| Formula | Symmetry | System | Method | Result |
|---|---|---|---|---|
| Cu1 Ir1 Rh4 | C2/m, monoclinic | - | r2SCAN | magnetic moment per atom 0.03 μ_B/atom |
| Rh2 Ta1 (101) surface | I41/amd, tetragonal | 7.6 Å thick | MACE-MPA-0 (machine-learned potential) | specific surface energy 2.57 J m-2 |
| Ba1 O2 Pb1 | P21/c, monoclinic | - | r²SCAN shifted to the HSE06 gap | nc(589 nm) 2.36; refractive index nb at 589 nm 2.37; refractive index at 589 nm for light polarized along a 2.39 |
| Y3AgGa2 | P4/mmm | - | r2SCAN | optical dielectric constant (real part, 633 nm) -2.2; imaginary part of the relative permittivity at 633 nm 27 |
| Ni2 P2 U1 | I4/mmm, tetragonal | Pd dopant on a Ni site (Pd_Ni), substitution level 1/10 | HISS | N(E) within ~0.4 eV of EF 0.306 states/eV per atom; spin polarisation near the Fermi level 15.29 %; net spin magnetization integrated over the cell 12.25 Bohr magnetons; largest single-site spin moment (m_max) 2.004 Bohr magnetons |
| Sr2CuO2(CO3) | I-42m | - | r²SCAN shifted to the HSE06 gap | static refractive index n(0) 1.93; electronic part of the relative permittivity (εel) 3.72; optical constant n at 589 nm 2.02; zero-frequency electronic birefringence Δn(0) 0.270; Δn at 589 nm 0.375; V-number 12 |
| Cs2 Np1 O6 Sr1 | Fm-3m, cubic | - | r2SCAN | O magnetic moment 0.15 Bohr magnetons |
| Ca1 Mg14 Y1 | P4/mmm, tetragonal | - | r2SCAN | average Ca Bader charge 1.17 e; average Y Bader charge 0.92 e; average Mg Bader charge -0.15 e |
| La4 Sn3 Y1 | I4/mcm, tetragonal | - | r2SCAN | average La Bader charge 1.16 e; average Y Bader charge 1.09 e; average Sn Bader charge -1.91 e |
| F7 Sc1 Sn1 | P21, monoclinic | - | r2SCAN | refractive index for light polarized at θ = 87° from z and φ = 180° from x 1.518; refractive index for light polarized at θ = 3° from z and φ = 0° from x 1.532; refractive index for polarisation parallel to the b-axis 1.540 |
| Cr1 Mo1 N2 | P4/mmm, tetragonal | at a pressure of 9 GPa | PBEsol+DMFT | largest paramagnetic-state d-shell local moment at long times 2.067 Bohr magnetons; maximum short-time (τ = 0) d-shell moment 2.623 Bohr magnetons |
| W2CSi | Pmn21 | - | r2SCAN | V/N 12.9 A^3/atom |